Simulation summary

formula; symmetry; case; functional; result; experiment
Hf3Ni3Sb4; I-43d, No. 220; element: Sb; a learned potential, harmonic, on a structure that the potential relaxed and DFT didn't; "upper edge divided by lower edge of the lowest-frequency gap in the phonon spectrum computed with a machine-learning force field (1 without a gap) 1.08; MLIP zero-point energy E_ZPE 29.0 meV per atom; vibrational entropy at 298 K by a learned potential 352 J/(mol K); MLIP-predicted mean antimony phonon frequency 150 cm-1; one-dimensional root-mean-square displacement of antimony at 298 K (MLIP) 0.066 Å"; -
rock salt BaPo; -; -; self-consistent phonons (a learned potential corrected by r²SCAN+rVV10, on DFT's structure as the potential relaxed it when warm); "onset temperature of phonon stability (SCPH, ML potential corrected to r²SCAN) 0.0 K; static-limit frequency of the lowest-lying mode that doubles the unit cell, from SCPH at 300 K with a machine-learned potential corrected to the r2SCAN level 34 cm-1; static SCPH frequency of the lowest zone-center optical mode at 300 K using an r2SCAN-corrected MLIP 83 cm-1; static frequency of the lowest zone-center optical phonon, if polar, at 300 K (SCPH, r2SCAN-corrected potential) 83 cm-1; static frequency of the softest supercell mode at 300 K from SCPH with an r2SCAN-corrected MLIP 22 cm-1; lattice vibrational entropy at T = 300 K (SCPH, ML force field corrected to r2SCAN) 107.4 J/(mol K)"; -
ordered Ga0.5Al0.5Sb; P-4m2, No. 115; -; PET-OMAD-S (machine-learned potential); "lowest optical phonon frequency at Γ (imaginary shown as negative) 51.75 cm-1; linear CTE α_avg (300 K) 5.460 ppm/°C; Gruneisen gamma at 300 K 0.586; C_p(300 K) 46.74 J/(mol K); entropy at 298.15 K 72.08 J/(mol K)"; -
Bi2O3; Iba2, No. 45; element: O; PBEsol, harmonic; "ω_upper/ω_lower for the first phonon band gap (PBEsol, 1 if none) 1; PBEsol zero-point energy 48.3 meV per atom; phonon entropy at 298 K calculated with the PBEsol functional 147.5 J/(mol K); harmonic lattice specific heat at 298 K computed with the PBEsol functional 105.5 J/(mol K); PBEsol oxygen phonon band center 363 cm-1"; Bi2O3 (monoclinic, P21/c): standard entropy = 151.5 J/(mol K) (298 K), heat capacity = 113.5 J/(mol K) (298 K)
ordered NaBeAs0.5P0.5; P-6m2, No. 187; -; r²SCAN, harmonic, at constant volume; harmonic heat capacity C_V at 298 K (r2SCAN) 62.1 J/(mol K); -
cadmium thiogallate (CdGa2S4); -; pressure: 3 GPa; PBEsol; "lowest optical phonon frequency at Γ (imaginary shown as negative) 82.96 cm-1; linear CTE α_avg (300 K) 6.283 ppm/°C; Gruneisen gamma at 300 K 0.576; C_p(300 K) 156.24 J/(mol K); entropy at 298.15 K 207.76 J/(mol K)"; CdGa2S4 (I-4) at ambient pressure: heat capacity = 162 J/(mol K) (300 K), standard entropy = 226.1 J/(mol K) (298 K, heat capacity integration)
OsSbTa; F-43m, No. 216; -; PET-OMat, quasi-harmonic to first order, at constant pressure (on a structure that the potential relaxed and DFT didn't); MLIP-predicted specific heat at constant pressure at 300 K 72.3 J/(mol K); -
TiCrH3; P4/nmm; element: H; a learned potential, harmonic, on a structure that the potential relaxed and DFT didn't; "upper edge divided by lower edge of the lowest-frequency gap in the phonon spectrum computed with a machine-learning force field (1 without a gap) 3.25; MLIP zero-point energy E_ZPE 162.4 meV per atom; vibrational entropy at 298 K by a learned potential 51.5 J/(mol K); MLIP-predicted mean hydrogen phonon frequency 1297 cm-1; one-dimensional root-mean-square displacement of hydrogen at 298 K (MLIP) 0.124 Å"; -
HgNa2O2; I4/mmm, No. 139; -; PET-OMAD-S (machine-learned potential); "lowest optical phonon frequency at Γ (imaginary shown as negative) 112.6 cm-1; linear CTE α_avg (300 K) 25.06 ppm/°C; basal-plane linear expansion coefficient α_⊥ at 300 K 27.18 ppm/°C; linear thermal expansion coefficient parallel to the c axis at 300 K 20.81 ppm/°C; Gruneisen gamma at 300 K 1.338; C_p(300 K) 112.55 J/(mol K)"; -
CaO; -; pressure: 4 GPa; LDA; "linear CTE α_avg (300 K) 8.935 ppm/°C; Gruneisen gamma at 300 K 1.475; C_p(300 K) 41.42 J/(mol K); entropy at 298.15 K 36.56 J/(mol K)"; "CaO (Fm-3m) at ambient pressure: linear thermal expansion coefficient = 13.5 10⁻⁶/K (273 to 973 K), Grüneisen parameter = 1.31; CaO (cubic, Fm-3m) at ambient pressure: standard entropy = 38.1 J/(mol K) (298 K); CaO (lime, Fm-3m) at ambient pressure: heat capacity = 42.8 J/(mol K) (298 K)"
Ac3Ir2RuSn3; P-62m, No. 189; -; PBEsol, harmonic, at constant volume; harmonic lattice specific heat at 298 K computed with the PBEsol functional 219.6 J/(mol K); -
AuH2Pd2; I4/mmm, No. 139; element: H; PET-OMAD, harmonic (on a structure that the potential relaxed and DFT didn't); "upper edge divided by lower edge of the lowest-frequency gap in the phonon spectrum computed with a machine-learning force field (1 without a gap) 1.14; MLIP zero-point energy E_ZPE 44.9 meV per atom; vibrational entropy at 298 K by a learned potential 151.5 J/(mol K); harmonic heat capacity at 298 K by a learned potential 107.5 J/(mol K); MLIP-predicted mean hydrogen phonon frequency 422 cm-1"; -
Ga3P2Sb; P3m1, No. 156; -; PBEsol; "lowest optical phonon frequency at Γ (imaginary shown as negative) 49.60 cm-1; linear CTE α_avg (300 K) 5.436 ppm/°C; basal-plane linear expansion coefficient α_⊥ at 300 K 5.518 ppm/°C; linear thermal expansion coefficient parallel to the c axis at 300 K 5.274 ppm/°C; Gruneisen gamma at 300 K 0.678; C_p(300 K) 136.50 J/(mol K)"; -
Hg4In3Pd2Pr; I4/mmm, No. 139; -; a learned potential, quasi-harmonic to first order, at constant pressure, on a structure that the potential relaxed and DFT didn't; MLIP-predicted specific heat at constant pressure at 300 K 251 J/(mol K); -
Ba3CaMn3O9; P-6m2; -; PET-OMat, harmonic, at constant volume, on a structure that the potential relaxed and DFT didn't; harmonic heat capacity at 298 K by a learned potential 331 J/(mol K); -
LiPt; P-6m2, No. 187; -; PET-OMAD-S (machine-learned potential); "lowest optical phonon frequency at Γ (imaginary shown as negative) 223.2 cm-1; linear CTE α_avg (300 K) 8.168 ppm/°C; basal-plane linear expansion coefficient α_⊥ at 300 K 7.688 ppm/°C; linear thermal expansion coefficient parallel to the c axis at 300 K 9.126 ppm/°C; Gruneisen gamma at 300 K 1.098; C_p(300 K) 43.82 J/(mol K)"; -